{"formula": "GaAlS3", "sg": "C2/m", "xc": "PET-OMat-S+D3(BJ) (machine-learned potential)", "unit-cell volume [Å³]": 373.0, "number of atoms in the cell": 20}
{"formula": "AuSnF3", "sg": "P21/m", "xc": "r²SCAN+rVV10", "unit-cell volume [Å³]": 155.7, "number of formula units Z": 2, "volume per atom [Å³]": 15.57}
{"formula": "orthorhombic Au2CuMn3Sn2", "sg": "Amm2", "xc": "PBE", "unit-cell volume [Å³]": 270.8, "number of formula units Z": 2, "volume per atom [Å³]": 16.92}
{"formula": "rhombohedral MgS3Se2Zn4", "sg": "R3m", "xc": "vdW-DF2", "unit-cell volume (hexagonal axes, 30 atoms) [Å³]": 707.6, "volume per atom [Å³]": 23.59}
{"formula": "cubic BaCaMoO6Sr", "sg": "F-43m", "xc": "HSE06", "unit-cell volume (Z = 4) [Å³]": 572.9}
{"formula": "LaHg2", "sg": "P6/mmm", "xc": "r²SCAN", "unit-cell volume (3 atoms) [Å³]": 80.15, "volume per atom [Å³]": 26.72}
{"formula": "orthorhombic BaF4Sr", "sg": "Pmn21", "xc": "PBE", "unit-cell volume (12 atoms) [Å³]": 206.8}
{"formula": "tetragonal FeGa2Se4", "sg": "I-42m", "xc": "PBEsol", "unit-cell volume [Å³]": 326.0, "number of formula units Z": 2, "volume per atom [Å³]": 23.28}
{"formula": "cubic AgCd", "sg": "Pm-3m", "xc": "WC", "unit-cell volume [Å³]": 36.34, "number of formula units Z": 1}
{"formula": "BaLaAl2Ge2", "sg": "P-3m1", "xc": "r²SCAN", "unit-cell volume (Z = 1) [Å³]": 155.6}
{"formula": "monoclinic InLiZn", "sg": "C2/m", "xc": "PBEsol", "unit-cell volume (Z = 4) [Å³]": 218.1}
{"formula": "cubic CoFeSiV", "sg": "F-43m", "xc": "PBEsol", "unit-cell volume [Å³]": 174.3, "number of formula units Z": 4}
{"formula": "orthorhombic AlAsGa3Sb3", "sg": "Amm2", "xc": "PBEsol", "unit-cell volume [Å³]": 437.3, "number of atoms in the cell": 16}
{"formula": "monoclinic Cl5MoTl3", "sg": "P21/m", "xc": "r²SCAN+U+rVV10", "unit-cell volume [Å³]": 526.3, "number of atoms in the cell": 18}
{"formula": "tetragonal Co2InZr2", "sg": "P4/mbm", "xc": "revTPSS", "unit-cell volume (Z = 2) [Å³]": 164.9}
{"formula": "AlAs", "xc": "PBE", "unit-cell volume (Z = 4) [Å³]": 188.0}
{"formula": "tetragonal Al5Ge3Sr2", "sg": "P-4m2", "xc": "GAM", "remark": "doubtful: it relaxed to a cell whose proportions differ from the given one's by over 8%", "unit-cell volume (Z = 1) [Å³]": 214.0, "volume per atom [Å³]": 21.40}
{"formula": "cubic AsNbRu", "sg": "F-43m", "xc": "PET-OMAD-S (machine-learned potential)", "unit-cell volume (12 atoms) [Å³]": 205.9}
{"formula": "Au2Al2Se3Te", "sg": "C2", "xc": "PET-OMAD-S (machine-learned potential)", "unit-cell volume [Å³]": 396.1, "number of atoms in the cell": 16}
{"formula": "hexagonal HfN3NbZr", "sg": "P-6m2", "xc": "PBEsol", "unit-cell volume (Z = 2) [Å³]": 134.2, "volume per atom [Å³]": 11.18}
{"formula": "trigonal Al2As3B4N3", "sg": "P3m1", "xc": "rev-vdW-DF2", "unit-cell volume (12 atoms) [Å³]": 134.2, "volume per atom [Å³]": 11.19}
{"formula": "chalcopyrite CdSb2Si", "xc": "HSE06+D3", "unit-cell volume [Å³]": 460.6, "number of atoms in the cell": 16, "volume per atom [Å³]": 28.79}
{"formula": "tetragonal Ga3Zn5", "sg": "I-4m2", "xc": "r²SCAN", "unit-cell volume (Z = 2) [Å³]": 246.9}
{"formula": "NiMnO(PO4)", "sg": "C2/c", "xc": "r²SCAN+U", "unit-cell volume (Z = 4) [Å³]": 349.8}
{"formula": "AuSnBi", "sg": "R3", "xc": "r²SCAN", "unit-cell volume (hexagonal axes) [Å³]": 730.0, "number of atoms in the cell": 27}
{"formula": "tetragonal AuTa3", "sg": "P4/mmm", "xc": "PBEsol", "unit-cell volume [Å³]": 69.70, "number of atoms in the cell": 4}
{"formula": "cubic Cr4RuW", "sg": "F-43m", "xc": "r²SCAN", "unit-cell volume [Å³]": 300.2, "number of formula units Z": 4, "volume per atom [Å³]": 12.51}
{"formula": "rhombohedral AuNSr2", "sg": "R-3m", "xc": "r²SCAN", "unit-cell volume (hexagonal axes, 12 atoms) [Å³]": 290.7}
{"formula": "cubic NbV", "sg": "Pm-3m", "xc": "PBE", "unit-cell volume [Å³]": 31.95, "number of formula units Z": 1, "volume per atom [Å³]": 15.97}
{"formula": "orthorhombic NiPdPtRu3", "sg": "Pmm2", "xc": "CHGNet 0.3.0 (machine-learned potential)", "unit-cell volume (6 atoms) [Å³]": 84.21}
{"formula": "Na2AgCl3", "sg": "C2/m", "xc": "r²SCAN", "unit-cell volume (Z = 2) [Å³]": 260.9, "volume per atom [Å³]": 21.74}
{"formula": "Au2Pd2In", "sg": "C2/m", "xc": "PBEsol", "unit-cell volume (Z = 2) [Å³]": 164.7, "volume per atom [Å³]": 16.47}